First-principles data

Compound & Symmetry & Functional & Result \\
\hline
Ba2Al6Se11 & P1 & HSEsol & unit-cell volume 500.7 Å³; number of formula units Z 1; volume per atom 26.35 Å³ \\
ScY3S6 & Cm, #8 & PET-OMAD-S+D3(BJ) (machine-learned potential) & unit cell volume 441.1 Å³; number of formula units Z 2 \\
Nb3MgS6 & P63/mcm, #193 & r2SCAN+rVV10 & volume of the conventional unit cell (20 atoms) 372.2 Å³ \\
Zn2Cd2STe3 & Amm2, #38 & PBEsol & cell volume 455.8 Å³; number of atoms in the cell 16; volume per atom 28.49 Å³ \\